Computed values

When Mn2Al2Si [P-3m1] is calculated with PBEsol+DMFT, the Sommerfeld coefficient γ is 66.60 mJ/(mol K²). We ran r2SCAN+rVV10 on AgInTeSe [Cc] and found that its vib. entropy (50 K) is 41.6 J/(mol K), its vib. entropy (100 K) is 86.0 J/(mol K), its vib. entropy (200 K) is 146.4 J/(mol K), its vib. entropy (298 K) is 184.4 J/(mol K), its vib. entropy (600 K) is 252.8 J/(mol K) and its vib. entropy (1000 K) is 303.6 J/(mol K). We ran DFT (r2SCAN) on Y3Mg3Rh2Cu [P-62m] and found that its energy above the ground-state hull is 4 meV per atom, its E_coh per atom is 4.09 eV/atom, its DOS(E_F) is 0.65 per eV per atom, its Sommerfeld constant without mass enhancement is 13.86 mJ/(mol K²) and its mass density is 5.42 g/cc. We ran DFT (r2SCAN) on Sc4InGaO [Cmcm] and found that its energy above the ground-state hull is 63 meV per atom, its E_coh per atom is 4.75 eV/atom, its DOS(E_F) is 0.19 per eV per atom, its Sommerfeld constant without mass enhancement is 3.22 mJ/(mol K²) and its mass density is 4.63 g/cc. When La5Sc4Pt4 [I4/m] is calculated with DFT (r2SCAN), the energy above the ground-state hull is 105 meV per atom, the E_coh per atom is 5.31 eV/atom, the DOS(E_F) is 1.04 per eV per atom, the Sommerfeld constant without mass enhancement is 31.9 mJ/(mol K²), the mass density is 8.18 g/cc and the formation energy E_f calculated with spin–orbit coupling (SOC) is -0.805 eV/atom. When Y6Co2Ir [C2/m] is calculated with DFT (r2SCAN), the energy above the ground-state hull is 66 meV per atom, the E_coh per atom is 4.84 eV/atom, the DOS(E_F) is 0.62 per eV per atom, the Sommerfeld constant without mass enhancement is 13.14 mJ/(mol K²), the mass density is 6.55 g/cc and the formation energy E_f calculated with spin–orbit coupling (SOC) is -0.250 eV/atom. When Ni3Sn2 with Au on 4 of 12 Ni sites and Zn on 4 of 8 Sn sites is calculated with DFT (r2SCAN), the volumetric change from elements to compound is -4.63 %, the formation enthalpy ΔH_f is -0.188 eV/atom and the signed distance to the convex hull of competing phases (negative if stable) is 0.048 eV/atom. We ran PBEsol+DMFT at 600 K with a fixed double counting on CaCo2P2 [P-3m1] and found that its relative DMFT spectral weight of the magnetic ions at the poorer gap edge (taken as 0 for no gap or a gap set by a wide band) is 0.00 % and its electronic heat capacity coefficient by DMFT is 11.5 mJ/(mol K²). When La3NiPd2Sn3 [P-62m] is calculated with DFT (r2SCAN), the vib. entropy (50 K) is 56.7 J/(mol K), the vib. entropy (100 K) is 160.2 J/(mol K), the vib. entropy (200 K) is 299.7 J/(mol K), the vib. entropy (298 K) is 386.1 J/(mol K), the vib. entropy (600 K) is 540.9 J/(mol K) and the vib. entropy (1000 K) is 655.2 J/(mol K). We ran DFT (r2SCAN) on Ca3CuZn8 [R3m] and found that its energy above the ground-state hull is 112 meV per atom, its E_coh per atom is 2.00 eV/atom, its DOS(E_F) is 0.37 per eV per atom, its Sommerfeld constant without mass enhancement is 10.6 mJ/(mol K²) and its mass density is 5.42 g/cc. We ran PBEsol+DMFT on SnHfMoS6 [P3m1] and found that its Sommerfeld coefficient γ is 8.667 mJ/(mol K²). We ran DFT (r2SCAN) on CdZnS2 [I-42d] and found that its vib. entropy (50 K) is 18.4 J/(mol K), its vib. entropy (100 K) is 47.2 J/(mol K), its vib. entropy (200 K) is 96.0 J/(mol K), its vib. entropy (298 K) is 130.8 J/(mol K), its vib. entropy (600 K) is 197.6 J/(mol K) and its vib. entropy (1000 K) is 247.6 J/(mol K). When the (001) surface of ZrTiC [C2/m] (10.8 Å film) is calculated with PBEsol+DMFT, the Sommerfeld coefficient γ is 6.954 mJ/(mol K²). When MgCrNi6 [P4/mmm] is calculated with DFT (r2SCAN), the energy above the ground-state hull is 48 meV per atom, the E_coh per atom is 4.15 eV/atom, the DOS(E_F) is 0.96 per eV per atom, the Sommerfeld constant without mass enhancement is 18.16 mJ/(mol K²) and the mass density is 7.89 g/cc. We ran PBEsol+DMFT on Ta2VN3 [P63/mmc] and found that its Sommerfeld coefficient γ is 8.148 mJ/(mol K²). We ran DFT (r2SCAN) on Ti6RhAu [Pm-3] and found that its energy above the ground-state hull is 35 meV per atom, its E_coh per atom is 5.03 eV/atom, its DOS(E_F) is 0.81 per eV per atom, its Sommerfeld constant without mass enhancement is 15.36 mJ/(mol K²), its mass density is 7.54 g/cc and its formation energy E_f calculated with spin–orbit coupling (SOC) is -0.427 eV/atom. When NbRuRhPt [Pmmm] is calculated with DFT (r2SCAN), the energy above the ground-state hull is 0.0 meV per atom, the E_coh per atom is 6.52 eV/atom, the DOS(E_F) is 0.46 per eV per atom, the Sommerfeld constant without mass enhancement is 4.36 mJ/(mol K²), the mass density is 13.83 g/cc and the formation energy E_f calculated with spin–orbit coupling (SOC) is -0.553 eV/atom. We ran DFT (r2SCAN) on Mg3Ag2Zn [Cmmm] and found that its energy above the ground-state hull is 19 meV per atom, its E_coh per atom is 2.22 eV/atom, its DOS(E_F) is 0.26 per eV per atom, its Sommerfeld constant without mass enhancement is 3.72 mJ/(mol K²) and its mass density is 5.51 g/cc. We ran PBEsol+DMFT on ε-Fe3Ge ((0001) biaxial strain, ε_∥ = -3.6%, ε_⊥ = 0) and found that its Sommerfeld coefficient γ is 71.16 mJ/(mol K²). We ran DFT (r2SCAN) on YPd7As2 [I4/mmm] and found that its energy above the ground-state hull is 23 meV per atom, its E_coh per atom is 4.46 eV/atom, its DOS(E_F) is 0.46 per eV per atom, its Sommerfeld constant without mass enhancement is 10.8 mJ/(mol K²) and its mass density is 9.64 g/cc. When the Co2CuSn4 (10-11) surface [R-3m] (slab thickness = 10.5 Å) is calculated with PBEsol+DMFT, the Sommerfeld coefficient γ is 23.982 mJ/(mol K²). When Hf2Rh5PtB [I4mm] is calculated with r2SCAN, quasi-harmonic to first order, at constant pressure, with the electrons' part, if any, the C_p(300 K) from r2SCAN is 209.7 J/(mol K). We ran PET-OMAD-S (machine-learned potential) on Sc2TiGeO7 [Cm] and found that its orientation-averaged linear thermal expansion coefficient α_L(300 K) is 3.461 ppm/°C, its mode-averaged Grüneisen parameter at T = 300 K is 0.584, its C_p(300 K) is 204.5 J/(mol K) and its S(298.15 K) is 197.6 J/(mol K). We ran DFT (r2SCAN) on PtB [I4/mmm] and found that its energy above the ground-state hull is 0.0 meV per atom, its E_coh per atom is 6.16 eV/atom, its DOS(E_F) is 0.09 per eV per atom, its Sommerfeld constant without mass enhancement is 0.40 mJ/(mol K²), its mass density is 12.5 g/cc and its formation energy E_f calculated with spin–orbit coupling (SOC) is -0.198 eV/atom. Measurements on PtB (hexagonal, P63/mmc) find a density of 17.25 g/cm³ (theoretical density from lattice). We ran r2SCAN+rVV10 on In2GaAs3 [I-4m2] and found that its heat capacity C_v at 50 K is 50.4 J/(mol K), its heat capacity C_v at 100 K is 97.8 J/(mol K), its heat capacity C_v at 200 K is 132.0 J/(mol K), its heat capacity C_v at 298 K is 141.6 J/(mol K), its heat capacity C_v at 600 K is 147.6 J/(mol K) and its heat capacity C_v at 1000 K is 148.8 J/(mol K). When Ti2NiAs [P21/m] is calculated with PBEsol+DMFT, the Sommerfeld coefficient γ is 8.644 mJ/(mol K²). We ran r2SCAN+U on CaMn(SeO4)2 [I-4m2] and found that its heat capacity C_v at 50 K is 47 J/(mol K), its heat capacity C_v at 100 K is 110 J/(mol K), its heat capacity C_v at 200 K is 184 J/(mol K), its heat capacity C_v at 298 K is 222 J/(mol K), its heat capacity C_v at 600 K is 271 J/(mol K) and its heat capacity C_v at 1000 K is 288 J/(mol K). We ran PET-OMAD-S (machine-learned potential) on Ti3NbN4 [Pm-3m] and found that its lowest q = 0 optical phonon frequency ν_opt (minus sign if imaginary) is 111.9 cm^-1, its orientation-averaged linear thermal expansion coefficient α_L(300 K) is 13.37 ppm/°C, its mode-averaged Grüneisen parameter at T = 300 K is 3.380, its C_p(300 K) is 157.36 J/(mol K) and its S(298.15 K) is 152.56 J/(mol K). We ran PBEsol+DMFT on Nb3Pd2Al3 [P-62m] and found that its Sommerfeld coefficient γ is 18.568 mJ/(mol K²). We ran DFT (r2SCAN) on La2Pd5Au12 [R-3m] and found that its energy above the ground-state hull is 30 meV per atom, its E_coh per atom is 4.08 eV/atom, its DOS(E_F) is 0.34 per eV per atom, its Sommerfeld constant without mass enhancement is 15.0 mJ/(mol K²), its mass density is 14.59 g/cc and its formation energy E_f calculated with spin–orbit coupling (SOC) is -0.437 eV/atom. When Co3Pt5 [Pmm2] is calculated with PBEsol+DMFT, the Sommerfeld coefficient γ is 170.56 mJ/(mol K²). When a (0001) thin film of Ti2W3 (thickness ≈ 9 Å, indexed as {111} in the underlying cubic cell, Al substituted for the outermost Ti) is calculated with PBEsol+DMFT, the Sommerfeld coefficient γ is 11.770 mJ/(mol K²).